Crystal  Symmetry  Functional  Remark  Result
Be₂MgZn₂O₅  Cm, no. 8  DFT-PBEsol  -  unit cell volume (Z = 2) 191.6 Å³
CrSe  P6₃/mmc, no. 194  DFT-PBEsol  not the ground state  unit-cell volume (Z = 2) 67.79 Å³; volume per atom 16.95 Å³
Na₂ZnSiS₄  I4̄, no. 82  DFT-r2SCAN  -  volume of the conventional unit cell (16 atoms) 351.5 Å³
MgSnSe  Imm2, no. 44  r2SCAN+rVV10  -  unit cell volume (156 atoms) 4507 Å³
AgHgPS₂O₂  C2, no. 5  DFT-HSE06  -  cell volume V 288.8 Å³; number of atoms in the cell 14
Sr₂HfSnSe₆  P4mm, no. 99  DFT-r2SCAN  -  unit-cell volume (10 atoms) 293.6 Å³; volume per atom 29.36 Å³
BaCu₂O₂  I4₁/amd, no. 141  rigid-ion Morse (force field)  doubtful: it relaxed to a cell whose proportions differ from the given one's by over 8%  unit-cell volume (20 atoms) 320.9 Å³; volume per atom 16.05 Å³
Sc₂HfN₂  Immm, no. 71  DFT-PBEsol  -  conventional cell volume 136.5 Å³; number of atoms in the cell 10
LiAuS₂  C2/m, no. 12  HSE06+D3  -  unit-cell volume (Z = 2) 147.7 Å³
SiGe₅N₈  Cc, no. 9  PET-OMat-S (machine-learned potential)  -  unit cell volume 692.7 Å³; number of formula units Z 4
TiNbMo₄  Cmmm, no. 65  DFT-r2SCAN  -  unit cell volume (12 atoms) 192.0 Å³
BaTlO₆I  P312, no. 149  MACE-MPA-0 (machine-learned potential)  -  unit cell volume (Z = 1) 158.3 Å³
MgSc₆Sn  P6̄m2, no. 187  DFT (LDA)  -  conventional cell volume (Z = 1) 174.1 Å³
TmMn₂Sn₂  I4/mmm, no. 139  DFT-r2SCAN  doubtful  conventional cell volume 230.0 Å³; number of formula units Z 2
Ir₂TiAl  I4/mmm, no. 139  DFT-r2SCAN  -  unit-cell volume (Z = 2) 113.9 Å³
Ruddlesden-Popper Ba₂ZrO₄  I4/mmm, no. 139  DFT-PBE  -  volume of the unit cell (14 atoms) 240.8 Å³
In₃GaTe₂Se₂  Cm, no. 8  DFT (LDA)  -  volume of the unit cell 486.1 Å³; number of formula units Z 2; volume per atom 30.38 Å³
MgZnO₂  R3̄m, no. 166  AM05  -  conventional cell volume (hexagonal axes) 115.0 Å³; number of formula units Z 3
Zr2Ni3Al5  Cmc21  DFT-r2SCAN  -  unit cell volume 604.0 Å³; number of atoms in the cell 40
ordered Mg₀.₅Cd₀.₅Se  R3m, no. 160  r2SCAN+rVV10  -  volume of the unit cell (hexagonal axes, 12 atoms) 326.4 Å³
VMo₂NbO₈  Cmm2, no. 35  CHGNet 0.3.0 (machine-learned potential)  doubtful: it relaxed to a cell whose proportions differ from the given one's by over 8%  conventional cell volume 285.2 Å³; number of formula units Z 2
RbCrPuO₆  P2₁, no. 4  r2SCAN+U  -  conventional cell volume 674.6 Å³; number of atoms in the cell 36; volume per atom 18.74 Å³
IrPtAl₂  P4/mmm, no. 123  RPBE  -  unit cell volume (4 atoms) 58.02 Å³; volume per atom 14.50 Å³
Si3GeC6  Cm  DFT-HSE06  -  cell volume V 200.2 Å³; number of atoms in the cell 20
ordered Mg₀.₄Zn₀.₆S  R3m, no. 160  r2SCAN+D3(BJ)  -  volume of the conventional unit cell (hexagonal axes, 30 atoms) 613.7 Å³
CsLi2Sb  Fm-3m  SevenNet-l3i5 (machine-learned potential)  -  unit-cell volume 453.9 Å³; number of formula units Z 4
AlB₃As₄  R3m, no. 160  DFT (LDA)  -  unit cell volume (hexagonal axes) 366.8 Å³; number of formula units Z 3
Hf8InGa3C4  Imm2  DFT-PBEsol  -  conventional cell volume 519.8 Å³; number of formula units Z 2; volume per atom 16.24 Å³
ZrNbN2  P-6m2  DFT-r2SCAN  -  unit-cell volume (Z = 1) 45.18 Å³
Pr₂MgGe₂  P4/mbm, no. 127  DFT-PBE  -  volume of the conventional unit cell 251.8 Å³; number of formula units Z 2; volume per atom 25.18 Å³
PtTe  P6₃/mmc, no. 194  DFT-r2SCAN  -  unit cell volume 87.60 Å³; number of formula units Z 2
Li₃TaSe₄  P4̄3m, no. 215  DFT (LDA)  -  volume of the unit cell 224.7 Å³; number of atoms in the cell 8; volume per atom 28.09 Å³